Calculated properties

B1 CaSe
functional: HSE06+D3
heat of formation: -2.34 eV/atom
measured: formation enthalpy -88 kcal/mol (298 K)

CsBa$_{6}$Zr$_{7}$O$_{21}$ (space group P6$_{3}$/mmc, hexagonal)
functional: r2SCAN
heat of formation: -3.43 eV/atom

BePb$_{3}$S$_{4}$ (space group P$\bar{4}$3m, cubic)
functional: MACE-MPA-0 (machine-learned potential)
heat of formation: -0.44 eV/atom

NbRh3 (space group Pm-3m)
functional: r2SCAN+D4
heat of formation: -0.57 eV/atom

Li$_{4}$BeCl$_{6}$ (space group Cc, monoclinic)
functional: r2SCAN+rVV10
heat of formation: -2.00 eV/atom

Li4Ge2S5O (space group Cm)
functional: r2SCAN
heat of formation: -1.12 eV/atom

TaNi$_{3}$Ge$_{2}$ (space group P6$_{3}$/mmc, hexagonal)
functional: PBEsol
heat of formation: -0.39 eV/atom

Au$_{3}$In$_{3}$S$_{3}$Te$_{2}$Se (space group Cm, monoclinic)
functional: HSE06
remark: doubtful: this method may have relaxed the cell to another structure than the given one
heat of formation: -0.27 eV/atom

Cu$_{2}$Fe$_{2}$Co$_{2}$SnGe$_{3}$ (space group Pmm2, orthorhombic)
functional: r2SCAN
remark: doubtful
heat of formation: 0.04 eV/atom

ZrNi3Ga2 (space group P63/mmc)
functional: r2SCAN
heat of formation: -0.53 eV/atom

Y$_{2}$Ni$_{4}$Zn$_{5}$ (space group Fmmm, orthorhombic)
functional: r2SCAN
heat of formation: -0.34 eV/atom

ZnHgSn$_{2}$As$_{4}$ (space group I$\bar{4}$, tetragonal)
functional: mBEEF
heat of formation: -0.14 eV/atom

La$_{3}$BC$_{2}$F$_{2}$ (space group Pnma, orthorhombic)
functional: r2SCAN
heat of formation: -1.84 eV/atom

FeZn (space group P4/mmm, tetragonal)
functional: r2SCAN
heat of formation: -0.01 eV/atom

Ti$_{3}$Fe$_{2}$Ni (space group P4/mmm, tetragonal)
functional: r2SCAN
heat of formation: -0.27 eV/atom

NaAgTcCl$_{6}$ (space group P$\bar{3}$1c, trigonal)
functional: r2SCAN
heat of formation: -1.18 eV/atom